Task: estimate the r2SCAN meta-GGA result for monoclinic CuSbTe (C2/c) (cell parameters taken from AuSbTe) (remark: doubtful: two programs disagree under PBEsol).
Answer: ⟨dNN⟩ (Cu site, 6-fold coordination) 2.900 angstrom